Calculated properties

amorphous Nb76Ti24 oxide by r²SCAN+rVV10 (remark: a learned potential made the glass; this method failed its lab check; its conductivities tend to be low) => Allen-Feldman thermal conductivity (600 K) 0.989 W/(m K)
glassy hafnium lanthanum silicon oxynitride (La/(Hf+La+Si) = 0.17, Si/(Hf+La+Si) = 0.09, N/(N+O) = 0.3) by r²SCAN+rVV10 (remark: a learned potential made the glass; this method failed its lab check; its conductivities tend to be low) => Allen-Feldman thermal conductivity (600 K) 0.864 W/(m K)
amorphous Si32Ge25Se43 by r²SCAN+rVV10 (remark: a learned potential made the glass; this method failed its lab check; its conductivities tend to be low) => Allen-Feldman thermal conductivity (600 K) 0.218 W/(m K)
amorphous Al55La23Mg22 oxynitride with 7% N by r²SCAN+rVV10 (remark: a learned potential made the glass; this method failed its lab check; its conductivities tend to be low) => Allen-Feldman thermal conductivity (600 K) 1.18 W/(m K)
glassy Ge₀.₁₁As₀.₀₉P₀.₁₂Se₀.₆₈ by r²SCAN+rVV10 (remark: a learned potential made the glass; this method failed its lab check; its conductivities tend to be low) => Allen-Feldman thermal conductivity (600 K) 0.149 W/(m K)
glassy In₀.₄₁Sn₀.₃₆Al₀.₂₃O₁.₆₈ by r²SCAN+rVV10 (remark: a learned potential made the glass; this method failed its lab check; its conductivities tend to be low) => Allen-Feldman thermal conductivity (600 K) 0.910 W/(m K)
glassy Si₀.₅₇Ca₀.₂₄Ba₀.₁₉O₁.₅₇ by r²SCAN+rVV10 (remark: a learned potential made the glass; this method failed its lab check; its conductivities tend to be low) => Allen-Feldman thermal conductivity (600 K) 0.735 W/(m K)
amorphous Ge37Te50Se13 by r²SCAN+rVV10 (remark: a learned potential made the glass; this method failed its lab check; its conductivities tend to be low) => Allen-Feldman thermal conductivity (600 K) 0.143 W/(m K)
amorphous Hf41Si32Al27 oxide by r²SCAN+rVV10 (remark: a learned potential made the glass; this method failed its lab check; its conductivities tend to be low) => Allen-Feldman thermal conductivity (600 K) 0.849 W/(m K)
amorphous Sn13Sb8Te79 by r²SCAN+rVV10 (remark: a learned potential made the glass; this method failed its lab check; its conductivities tend to be low) => Allen-Feldman thermal conductivity (100 K) 0.154 W/(m K), Allen-Feldman thermal conductivity (150 K) 0.159 W/(m K), Allen-Feldman thermal conductivity (200 K) 0.161 W/(m K), Allen-Feldman thermal conductivity (250 K) 0.162 W/(m K), Allen-Feldman thermal conductivity (400 K) 0.163 W/(m K), Allen-Feldman thermal conductivity (500 K) 0.163 W/(m K)
glassy La₀.₄₄Ta₀.₂₅Si₀.₂₁Hf₀.₁O₁.₉₀₅ by r²SCAN+rVV10 (remark: a learned potential made the glass; this method failed its lab check; its conductivities tend to be low) => Allen-Feldman thermal conductivity (100 K) 0.348 W/(m K), Allen-Feldman thermal conductivity (150 K) 0.455 W/(m K), Allen-Feldman thermal conductivity (200 K) 0.529 W/(m K), Allen-Feldman thermal conductivity (250 K) 0.581 W/(m K), Allen-Feldman thermal conductivity (400 K) 0.665 W/(m K), Allen-Feldman thermal conductivity (500 K) 0.692 W/(m K)
glassy Si-H (48 at.% H, balance Si, ρ = 2.115 g/cm³) by r²SCAN+rVV10 (remark: a learned potential made the glass; this method failed its lab check; its conductivities tend to be low) => Allen-Feldman thermal conductivity (600 K) 0.663 W/(m K)
glassy In₀.₅₇Ga₀.₃₃Si₀.₁O₁.₅₅ by r²SCAN+rVV10 (remark: a learned potential made the glass; this method failed its lab check; its conductivities tend to be low) => Allen-Feldman thermal conductivity (600 K) 0.813 W/(m K)
glassy Sn₀.₇Mg₀.₃O₁.₇ by r²SCAN+rVV10 (remark: a learned potential made the glass; this method failed its lab check; its conductivities tend to be low) => Allen-Feldman thermal conductivity (600 K) 0.987 W/(m K)
glassy CaO–Al₂O₃–SiO₂ (30 mol% CaO, 10 mol% Al₂O₃, 60 mol% SiO₂) by r²SCAN+rVV10 (remark: a learned potential made the glass; this method failed its lab check; its conductivities tend to be low) => Allen-Feldman thermal conductivity (600 K) 1.03 W/(m K)
glassy Si₀.₅₈Ca₀.₃₃Zr₀.₀₉O₁.₆₇ by r²SCAN+rVV10 (remark: a learned potential made the glass; this method failed its lab check; its conductivities tend to be low) => Allen-Feldman thermal conductivity (100 K) 0.437 W/(m K), Allen-Feldman thermal conductivity (150 K) 0.589 W/(m K), Allen-Feldman thermal conductivity (200 K) 0.686 W/(m K), Allen-Feldman thermal conductivity (250 K) 0.753 W/(m K), Allen-Feldman thermal conductivity (400 K) 0.867 W/(m K), Allen-Feldman thermal conductivity (500 K) 0.907 W/(m K)
glassy Si₀.₇La₀.₂₅Zr₀.₀₅O₁.₈₇₅ by r²SCAN+rVV10 (remark: a learned potential made the glass; this method failed its lab check; its conductivities tend to be low) => Allen-Feldman thermal conductivity (600 K) 0.810 W/(m K)
glassy Ge₀.₂₆Se₀.₅₇S₀.₁₇ by r²SCAN+rVV10 (remark: a learned potential made the glass; this method failed its lab check; its conductivities tend to be low) => Allen-Feldman thermal conductivity (600 K) 0.145 W/(m K)
glassy Si–N (82 at.% Si and 18 at.% N, ρ = 2.577 g/cm³) by r²SCAN+rVV10 (remark: a learned potential made the glass; this method failed its lab check; its conductivities tend to be low) => Allen-Feldman thermal conductivity (600 K) 0.885 W/(m K)
glassy In₀.₄Zn₀.₄Ga₀.₁Sn₀.₁O₁.₃₅ by r²SCAN+rVV10 (remark: a learned potential made the glass; this method failed its lab check; its conductivities tend to be low) => Allen-Feldman thermal conductivity (600 K) 0.888 W/(m K)
glassy Al₀.₉₃Hf₀.₀₇O₁.₅₃ by r²SCAN+rVV10 (remark: a learned potential made the glass; this method failed its lab check; its conductivities tend to be low) => Allen-Feldman thermal conductivity (100 K) 0.489 W/(m K), Allen-Feldman thermal conductivity (150 K) 0.797 W/(m K), Allen-Feldman thermal conductivity (200 K) 1.04 W/(m K), Allen-Feldman thermal conductivity (250 K) 1.22 W/(m K), Allen-Feldman thermal conductivity (400 K) 1.54 W/(m K), Allen-Feldman thermal conductivity (500 K) 1.64 W/(m K)
glassy Al₀.₅₉Li₀.₃₄Si₀.₀₇O₁.₁₉₅ by r²SCAN+rVV10 (remark: a learned potential made the glass; this method failed its lab check; its conductivities tend to be low) => Allen-Feldman thermal conductivity (600 K) 1.63 W/(m K)
amorphous H30B29N21Si20 at 1.978 g/cm³ by r²SCAN+rVV10 (remark: a learned potential made the glass; this method failed its lab check; its conductivities tend to be low) => Allen-Feldman thermal conductivity (100 K) 0.335 W/(m K), Allen-Feldman thermal conductivity (150 K) 0.478 W/(m K), Allen-Feldman thermal conductivity (200 K) 0.579 W/(m K), Allen-Feldman thermal conductivity (250 K) 0.653 W/(m K), Allen-Feldman thermal conductivity (400 K) 0.784 W/(m K), Allen-Feldman thermal conductivity (500 K) 0.830 W/(m K)
glassy Zr₀.₄₆Zn₀.₃Hf₀.₁₄Ta₀.₁O₁.₇₅ by r²SCAN+rVV10 (remark: a learned potential made the glass; this method failed its lab check; its conductivities tend to be low) => Allen-Feldman thermal conductivity (100 K) 0.452 W/(m K), Allen-Feldman thermal conductivity (150 K) 0.631 W/(m K), Allen-Feldman thermal conductivity (200 K) 0.761 W/(m K), Allen-Feldman thermal conductivity (250 K) 0.851 W/(m K), Allen-Feldman thermal conductivity (400 K) 0.993 W/(m K), Allen-Feldman thermal conductivity (500 K) 1.04 W/(m K)
amorphous Zn63In26Sn11 oxide by r²SCAN+rVV10 (remark: a learned potential made the glass; this method failed its lab check; its conductivities tend to be low) => Allen-Feldman thermal conductivity (100 K) 0.473 W/(m K), Allen-Feldman thermal conductivity (150 K) 0.611 W/(m K), Allen-Feldman thermal conductivity (200 K) 0.704 W/(m K), Allen-Feldman thermal conductivity (250 K) 0.767 W/(m K), Allen-Feldman thermal conductivity (400 K) 0.859 W/(m K), Allen-Feldman thermal conductivity (500 K) 0.886 W/(m K)
amorphous La60Ta40 oxide by r²SCAN+rVV10 (remark: a learned potential made the glass; this method failed its lab check; its conductivities tend to be low) => Allen-Feldman thermal conductivity (100 K) 0.381 W/(m K), Allen-Feldman thermal conductivity (150 K) 0.496 W/(m K), Allen-Feldman thermal conductivity (200 K) 0.577 W/(m K), Allen-Feldman thermal conductivity (250 K) 0.634 W/(m K), Allen-Feldman thermal conductivity (400 K) 0.723 W/(m K), Allen-Feldman thermal conductivity (500 K) 0.750 W/(m K)
amorphous Si56H29N15 at 2.368 g/cm³ by r²SCAN+rVV10 (remark: a learned potential made the glass; this method failed its lab check; its conductivities tend to be low) => Allen-Feldman thermal conductivity (100 K) 0.360 W/(m K), Allen-Feldman thermal conductivity (150 K) 0.481 W/(m K), Allen-Feldman thermal conductivity (200 K) 0.557 W/(m K), Allen-Feldman thermal conductivity (250 K) 0.608 W/(m K), Allen-Feldman thermal conductivity (400 K) 0.687 W/(m K), Allen-Feldman thermal conductivity (500 K) 0.712 W/(m K)
glassy Si₀.₅₁Ca₀.₂₂B₀.₁₄Al₀.₁₃O₁.₆₄₅ by r²SCAN+rVV10 (remark: a learned potential made the glass; this method failed its lab check; its conductivities tend to be low) => Allen-Feldman thermal conductivity (100 K) 0.427 W/(m K), Allen-Feldman thermal conductivity (150 K) 0.580 W/(m K), Allen-Feldman thermal conductivity (200 K) 0.683 W/(m K), Allen-Feldman thermal conductivity (250 K) 0.757 W/(m K), Allen-Feldman thermal conductivity (400 K) 0.885 W/(m K), Allen-Feldman thermal conductivity (500 K) 0.931 W/(m K)
glassy In₀.₇Si₀.₃O₁.₆₅ by r²SCAN+rVV10 (remark: a learned potential made the glass; this method failed its lab check; its conductivities tend to be low) => Allen-Feldman thermal conductivity (100 K) 0.384 W/(m K), Allen-Feldman thermal conductivity (150 K) 0.489 W/(m K), Allen-Feldman thermal conductivity (200 K) 0.558 W/(m K), Allen-Feldman thermal conductivity (250 K) 0.605 W/(m K), Allen-Feldman thermal conductivity (400 K) 0.681 W/(m K), Allen-Feldman thermal conductivity (500 K) 0.705 W/(m K)
amorphous Si64Mg36 oxide by r²SCAN+rVV10 (remark: a learned potential made the glass; this method failed its lab check; its conductivities tend to be low) => Allen-Feldman thermal conductivity (600 K) 1.16 W/(m K)
glassy Ta₀.₇₉La₀.₁₄Al₀.₀₇O₂.₂₉ by r²SCAN+rVV10 (remark: a learned potential made the glass; this method failed its lab check; its conductivities tend to be low) => Allen-Feldman thermal conductivity (100 K) 0.338 W/(m K), Allen-Feldman thermal conductivity (150 K) 0.447 W/(m K), Allen-Feldman thermal conductivity (200 K) 0.526 W/(m K), Allen-Feldman thermal conductivity (250 K) 0.585 W/(m K), Allen-Feldman thermal conductivity (400 K) 0.686 W/(m K), Allen-Feldman thermal conductivity (500 K) 0.720 W/(m K)
glassy Hf₀.₅₅Ti₀.₃Y₀.₁₅O₁.₉₂₅ by r²SCAN+rVV10 (remark: a learned potential made the glass; this method failed its lab check; its conductivities tend to be low) => Allen-Feldman thermal conductivity (600 K) 1.03 W/(m K)